Simulation summary

La2S2Te (Immm); PET-OMAD-S (machine-learned potential); heat of formation -1.84 eV/atom
Sr4CaS5 (I4/mmm), holes; r2SCAN + SOC; maximum S²σ/τ at room temperature for abs(S) ≥ 100 μV/K 8.2 ×10¹⁰ W/(m K² s)